| Compound | Space group | Functional | Remark | Result |
|---|---|---|---|---|
| CuSbTe | Pnma | DFT-r2SCAN | - | net moment per formula unit 0.00 μB |
| cerium copper silicide (CeCu2Si2) | I4/mmm | optB86b-vdW | in its own antiferromagnetic order | magnetic moment 0.00 μB/formula unit |